DFT-r2SCAN gives CoSrOS (P63mc, hexagonal) a m_net per magnetic atom (spins free to rotate) of 0.00 μ_B.